Computed values

Q: What does r²SCAN give for Cu8Au2Ge [C2/m]?
A: The optical dielectric constant (real part, 633 nm) is -13 and the imaginary dielectric function ε2(633 nm) is 15.